Simulation summary

rock-salt HfN (Fm-3m), +1.6% uniaxial strain along [111], other dimensions held | LDA | density of states within about 0.2 eV of the Fermi energy: 0.293 states/eV per atom | mean carrier speed at the Fermi energy: 11.11 10⁵ m/s | energy relative to the unstrained structure: 4.104 meV per atom | applied uniaxial stress (σ > 0 for tension): 7.358 GPa
GdZnIn (P63/mmc) | r²SCAN | plasma frequency ωp: 4.19 eV | rms electron group velocity at EF: 5.95 ×10⁵ m/s | resistivity–mean free path product (ρλ): 17.5 ×10⁻¹⁶ Ω m² | plasma frequency along the direction where it is lowest: 3.52 eV | largest principal value of ωp: 5.28 eV | ρλ product along the best axis: 11.7 ×10⁻¹⁶ Ω m²
CaNiIO6 (#149) | r²SCAN | Js: 0.10 T
In2Ni2BiSb (#115) | LDA | atomic volume: 19.9 A^3/atom
TeSe3O (#1) | PBEsol | reciprocal of the direction-averaged inverse hole effective mass: 0.740 m₀
SrCa2BiN (P4/mmm) | r2SCAN+rVV10 | average on-site force constant of Sr: 96 N/m | average on-site force constant of Ca: 76 N/m | average on-site force constant of Bi: 66 N/m | average on-site force constant of N: 104 N/m
amorphous W62Ta27Ni11 | r²SCAN (remark: a learned potential made the glass) | density: 17.214 g/cm3 | average number of nearest neighbors per atom: 12.747 | mean bond length ⟨d⟩: 2.875 Å | ΔE_form: 0.266 eV/atom
C9H13ClN2O6 (#4) | r2SCAN+rVV10 | hole effective mass along the b axis: 2.3 m₀
FeRh2Pt (#123) | r²SCAN | atomic volume: 13.9 A^3/atom
Mg3Ir2In2 (#166) | r²SCAN | ρλ product along the least favorable axis: 28.3 ×10⁻¹⁶ Ω m²
LiEu3O4 (#62) | r²SCAN | plasma frequency ωp: 0.45 eV | rms electron group velocity at EF: 0.28 ×10⁵ m/s | resistivity–mean free path product (ρλ): 72.9 ×10⁻¹⁶ Ω m² | plasma frequency along the direction where it is lowest: 0.33 eV | largest principal value of ωp: 0.60 eV | ρλ product along the best axis: 41.0 ×10⁻¹⁶ Ω m²
alpha-ZrMo2O8 | an optimally tuned hybrid (PBE-based) | tuned fraction of short-range exact exchange: 22.3 % | Wannier function spread (tuning orbital): 1.11 Å²